Calculated properties

Nd$_{2}$GeCl$_{2}$ (space group P$\bar{3}$m1) | r2SCAN+rVV10 (remark: 4f levels left out) | energy above hull: 0.0 meV/atom | density: 5.07 g/cm³
Cu2PuBr6 (space group P21/c) | r2SCAN+U+rVV10 | energy above hull: 6 meV/atom | density: 5.59 g/cm³ | formation energy with spin-orbit coupling: -1.125 eV/atom
K$_{2}$NdPmTe$_{4}$ (space group P2/m) | r2SCAN+rVV10 (remark: 4f levels left out) | energy above hull: 0.0 meV/atom | density: 4.97 g/cm³ | formation energy with spin-orbit coupling: -1.661 eV/atom
WMo3Se8 (space group P-6m2) | r2SCAN+rVV10 | energy above hull: 0.0 meV/atom | cohesive energy: 4.72 eV/atom | density: 7.39 g/cm³ | formation energy with spin-orbit coupling: -0.712 eV/atom